Computed values

| Formula | Space group | Theory | Valence-band separation E_v1 − E_v2 [eV] |
|---|---|---|---|
| monoclinic (H3O)2HfF6 | C2/c | r2SCAN+rVV10 | 0.00 |
| monoclinic potassium tetrathionate | Cc | r2SCAN | 0.00 |
| hexagonal ordered Ba0.5Sr0.5As | P-62m | r2SCAN+rVV10 | 0.00 |
| monoclinic TlBi2NpO8 | C2/m | r2SCAN | 1.17 |
| K3Tl5Br8 | R-3m | r2SCAN+rVV10 | 1.16 |
| tetragonal CeOSe | P4/nmm | r2SCAN | 0.00 |
| tetragonal Ca2Ge7O16 | P-4b2 | r2SCAN | 0.00 |
| monoclinic MgCd2O3 | Cc | r2SCAN | 0.02 |
| half-Heusler HfCoSb | - | r2SCAN | 0.00 |
| monoclinic C18H16BrNO4 | P21 | r2SCAN+rVV10 | 0.00 |
| tetragonal CsAgCl2 | - | r2SCAN+rVV10 | 0.00 |
| triclinic CsAgBr6 | P-1 | r2SCAN+rVV10 | 0.06 |
| monoclinic Bi4MgS7 | Cm | r2SCAN+rVV10 | 0.39 |
| monoclinic trifluorobromomethane | P21/c | r2SCAN+rVV10 | 0.00 |
| monoclinic Sr3Al2N4 | C2/c | r2SCAN | 0.04 |
| monoclinic K3Pm2TbTe6 | C2/m | r2SCAN+rVV10 | 0.00 |
| Rb2O2H2SeCl4 | Cmc21 | r2SCAN | 0.00 |
| cubic Co4SnSe8 | F-43m | r2SCAN | 0.00 |
| orthorhombic Rb2CuTaSe4 | Fddd | r2SCAN+rVV10 | 0.00 |
| orthorhombic mercury(II) hydroxide fluoride | P212121 | r2SCAN | 0.00 |
| tetragonal RbNaMg2P2 | P4mm | r2SCAN+rVV10 | 0.00 |
| orthorhombic Na2BaSi4 | Ima2 | r2SCAN | 0.18 |
| Pb2HgO2(SO4) | P-1 | r2SCAN+rVV10 | 0.22 |
| rhombohedral Sr3ErRhO6 | R-3c | r2SCAN | 0.00 |
| V2O5 | P-1 | r2SCAN | 0.07 |
| monoclinic Cs3GeTe3 | C2/c | r2SCAN+rVV10 | 0.00 |
| In4Br7 | R-3m | r2SCAN+rVV10 | 0.08 |
| K2BaGeSe4 | I-42m | r2SCAN+rVV10 | 0.17 |
| hexagonal KLiBeF4 | P63 | r2SCAN | 0.00 |
| hexagonal perovskite Ba5Nb4O15 | - | r2SCAN | 0.00 |
| trigonal TlCuGa2Br8 | P-3 | r2SCAN+rVV10 | 0.00 |
| orthorhombic Ba2TaAs3 | Cmce | r2SCAN+rVV10 | 0.27 |